[r2SCAN+rVV10] As₄Mg₃Sb₂ (R3̄m): volume of the conventional unit cell (hexagonal axes) = 681.5 Å³, number of atoms in the cell = 27
[PBEsol+U] Li₄NpO₅ (I4/m): volume of the conventional unit cell = 195.2 Å³, number of atoms in the cell = 20
[r2SCANh] InRu₂Ta (Fm3̄m): volume of the conventional unit cell = 251.5 Å³, number of formula units Z = 4, volume per atom = 15.72 Å³
[LDA] InNi₄Zr (F4̄3m): volume of the conventional unit cell = 308.1 Å³, number of atoms in the cell = 24, volume per atom = 12.84 Å³
[SevenNet-l3i5 (machine-learned potential)] Al₂Co₂GeSi (Imma): volume of the conventional unit cell (24 atoms) = 333.3 Å³
[r2SCAN] Ag₄AlBaIn₂ (R3̄m): volume of the conventional unit cell (hexagonal axes) = 563.8 Å³, number of formula units Z = 3
[BEEF-vdW] Au2Te2Se (C2/m) (remark: doubtful: the cells may differ in a second way, such as a distortion that only some of them made, so their differences needn't come from the stated change): volume of the conventional unit cell (Z = 2) = 250.5 Å³, volume per atom = 25.05 Å³
[vdW-DF2] S₂Zr (P3̄m1): volume of the conventional unit cell (Z = 1) = 74.87 Å³, volume per atom = 24.96 Å³
[r2SCAN] Ni₄Pt₄V (I4/mmm): volume of the conventional unit cell = 232.9 Å³, number of atoms in the cell = 18
[PBEsol] Ti₄W (C2/m): volume of the conventional unit cell (Z = 2) = 161.8 Å³
[r2SCAN+U] Cr₂LiO₄ (C2/c): volume of the conventional unit cell = 276.1 Å³, number of atoms in the cell = 28, volume per atom = 9.860 Å³
[PBEsol] MgO (Fm-3m): volume of the conventional unit cell = 74.86 Å³, number of formula units Z = 4
[r2SCAN] Al₄CaNi (Cmcm): volume of the conventional unit cell (24 atoms) = 418.3 Å³
[r2SCAN] Ir₄P₄SSe₃ (R3): volume of the conventional unit cell (hexagonal axes) = 583.8 Å³, number of atoms in the cell = 36
[r2SCAN+U] Tl8Ru8O27 (C2): volume of the conventional unit cell = 1058 Å³, number of atoms in the cell = 86
[r2SCAN] FeO₆Pb₂Ta (I4/m) (remark: not the ground state): volume of the conventional unit cell = 255.3 Å³, number of formula units Z = 2, volume per atom = 12.77 Å³